When ytterbium(II) fluoride (space group P42/mnm) is calculated with r²SCAN, the 5d-projected local density of states at the Fermi level per eV per ytterbium atom is 0.010, the 4f-projected local density of states at the Fermi level per eV per ytterbium atom is 2.44 and the 2p-projected local density of states at the Fermi level per eV per fluorine atom is 0.011.